| compound | symmetry | case | theory | remark | result |
|---|---|---|---|---|---|
| Ga3InP2Sb2 | Amm2 | - | DFT (PBEsol) | - | lowest Γ-point phonon frequency excluding acoustic modes (imaginary reported as negative) 44.27 cm⁻¹ |
| Ca2La4Mn2ON | I4/mmm | - | PET-OMat-S (machine-learned potential) | - | lowest Γ-point phonon frequency excluding acoustic modes (imaginary reported as negative) 24.76 cm⁻¹ |
| Ga2InP3 | Cmc2_1 | - | DFT (PBEsol) | - | lowest Γ-point phonon frequency excluding acoustic modes (imaginary reported as negative) 51.21 cm⁻¹ |
| CaMg2Pd3 | P4/mmm | in the CaMg2Ag3 lattice | HSE06 hybrid DFT | - | lowest Γ-point phonon frequency excluding acoustic modes (imaginary reported as negative) 51.67 cm⁻¹ |
| Pb3CdTe4 | C2/m | - | PET-OMAD-S (machine-learned potential) | - | lowest Γ-point phonon frequency excluding acoustic modes (imaginary reported as negative) 41.62 cm⁻¹ |
| Mo6Ta | R-3m | +2% biaxial strain parallel to (0001), zero out-of-plane strain | MACE-MPA-0 (machine-learned potential) | - | lowest Γ-point phonon frequency excluding acoustic modes (imaginary reported as negative) 135.7 cm⁻¹ |
| HNaSZn | R-3m | - | DFT (PBEsol) | - | lowest Γ-point phonon frequency excluding acoustic modes (imaginary reported as negative) 60.18 cm⁻¹; average high-frequency dielectric constant 4.592; long-wavelength index of refraction (isotropic average) 2.143; birefringence (ne − no) -0.196 |
| Ag2S2Sr | P-3m1 | - | DFT (PBEsol) | - | lowest Γ-point phonon frequency excluding acoustic modes (imaginary reported as negative) 63.90 cm⁻¹ |
| cubic MgO2 | - | - | r2SCAN meta-GGA | - | lowest Γ-point phonon frequency excluding acoustic modes (imaginary reported as negative) 228.0 cm⁻¹; mean phonon thermal conductivity κph at a temperature of 300 K 40.42 W/m-K; directionally averaged lattice thermal conductivity at room temperature without isotope scattering 43.09 W/m-K |
| AlBCu2Se4 | I-4 | +3% [001] uniaxial strain, lateral dimensions fixed | HSEsol | - | lowest Γ-point phonon frequency excluding acoustic modes (imaginary reported as negative) 72.42 cm⁻¹ |
| Na2LaBiS4 | P2/m | - | DFT (PBEsol) | - | lowest Γ-point phonon frequency excluding acoustic modes (imaginary reported as negative) 54.10 cm⁻¹; average high-frequency dielectric constant 6.680; long-wavelength index of refraction (isotropic average) 2.584 |
| GeS | Pmn2_1 | - | optB88-vdW | - | lowest Γ-point phonon frequency excluding acoustic modes (imaginary reported as negative) 74.98 cm⁻¹ |
| Au5Nb | Cmmm | -2.4% [001] uniaxial strain, lateral dimensions fixed | MACE-MPA-0 (machine-learned potential) | doubtful: it relaxed to a cell whose proportions differ from the given one's by over 8% | lowest Γ-point phonon frequency excluding acoustic modes (imaginary reported as negative) 61.65 cm⁻¹ |
| L12 Pd3Pt | Pm-3m | - | HSE12s | - | lowest Γ-point phonon frequency excluding acoustic modes (imaginary reported as negative) 136.4 cm⁻¹ |
| Pb5Pt6Sn | R32 | biaxial ε∥ = -2.25%, (0001) plane | r2SCAN meta-GGA | - | lowest Γ-point phonon frequency excluding acoustic modes (imaginary reported as negative) 53.95 cm⁻¹ |
| MnSTe | F-43m | - | PET-OMat-S (machine-learned potential) | - | lowest Γ-point phonon frequency excluding acoustic modes (imaginary reported as negative) 104.9 cm⁻¹ |